DFT results

Formula & Space group & System & Theory & Remark & Calculated band gap E$_{g}$ [eV] & observed \\
\hline
alpha-LiGaO2 & R-3m & - & HSE & - & 5.9 & LiGaO2 (Pna21): band gap = 5.2 eV \\
AsBiInP & R3m & SL with (m, n) = (2, 2) & GGA-PBEsol & - & 0.0 & - \\
RbAsBrF3 & P-1 & - & HSE & - & 5.2 & - \\
perovskite CaCsH$_{3}$ & Pm$\bar{3}$m & - & HSE & - & 4.3 & - \\
PI5 & P4/nmm & - & DFT-LDA & - & 0.0 & - \\
Br$_{8}$Fe$_{2}$KLi & P$\bar{3}$ & - & r2SCAN+U+rVV10 & - & 2.2 & - \\
P$_{2}$SeZr & Pm & - & HSE & - & 0.2 & - \\
B$_{2}$K$_{3}$O$_{12}$Ta$_{3}$ & P$\bar{6}$2m & - & HSE & - & 4.2 & band gap = 4.0 eV (powder, polymerisable complex gel synthesis) \\
Pd2TeSeS2 & P1 & P1 order with 56% unlike pairs & Hartree-Fock & - & 7.9 & - \\
Fe$_{4}$NbZr & P$\bar{3}$m1 & - & r²SCAN & - & 0.0 & - \\
ErSeF & Pnma & - & HSE & 4f levels left out & 2.9 & - \\
CdCu$_{2}$S$_{2}$Se$_{2}$Si & Fmm2 & P = 1 GPa & GW (G₀W₀@r2SCAN) & - & 1.5 & - \\